First-principles data

At the DFT (PBEsol) level, Ru on the Re site (Ru_Re) in Cs3ReO4 (Imm2) (1 in 4) shows a total spin moment ms of the cell of 1 μ_B and a maximum local spin moment of 0.488 μ_B. According to hybrid DFT (HSE06), Bi on the Se site (Bi_Se) (site 3 of 3) in Cd5ZnS3Se3 (R3) (1 in 12) has a total spin moment ms of the cell of 1 μ_B and a maximum local spin moment of 0.299 μ_B. According to DFT (PBEsol), a neutral Na-on-Sn antisite (site 1 of 2) in NaLiSn2Br6 (R3) (30-atom cell) (remark: doubtful: the moment doesn't fit the electron count, so bands are partly filled on this k-mesh) has a total spin moment ms of the cell of 0.556 μ_B and a maximum local spin moment of 0.115 μ_B. At the DFT (r2SCAN) level, a neutral La antisite on the Cd site (La_Cd) in CsLaCdTe3 (Cmcm) (36-atom cell) shows a total spin moment ms of the cell of 1 μ_B and a maximum local spin moment of 0.245 μ_B. According to DFT (r2SCAN), neutral H in an interstitial position (H_i) in SrCu2GeS4 (P3_221) (24-atom cell) has a total spin moment ms of the cell of 0.934 μ_B and a maximum local spin moment of 0.179 μ_B. At the BEEF-vdW level, Na on the Nb site (Na_Nb) in double perovskite Sr2AlNbO6 (1 in 4) (remark: doubtful: the moment doesn't fit the electron count, so bands are partly filled on this k-mesh) shows a total spin moment ms of the cell of 3.335 μ_B and a maximum local spin moment of 0.300 μ_B. According to DFT (r2SCAN), a neutral F vacancy (site 3 of 3) in KFeAgF6 (C2) (27-atom cell) (remark: doubtful: the cells may be in different spin or electronic states, so their differences needn't come from the stated change) has a total spin moment ms of the cell of 15 μ_B. At the vdW-DF2 level, Ni on the Cr site (Ni_Cr) in Rb2CrH5 (P4/mmm) (1 in 4) (remark: not the ground state) shows a total spin moment ms of the cell of 10 μ_B and a maximum local spin moment of 3.034 μ_B. At the r2SCAN+rVV10 level, Ru substituting for Mn (site 2 of 2) in MnP4 (Cc) (1 in 8) shows a total spin moment ms of the cell of 1 μ_B and a maximum local spin moment of 0.856 μ_B. According to TASK, As on the Po site (As_Po) in Ba2CdPoO6 (Fm-3m) (1 in 4) has a total spin moment ms of the cell of 0.991 μ_B and a maximum local spin moment of 0.152 μ_B. According to r2SCAN+D3(BJ), a neutral Ag interstitial (Ag_i) in AgCu2BiF8 (I422) (24-atom cell) has a total spin moment ms of the cell of 3 μ_B and a maximum local spin moment of 0.605 μ_B.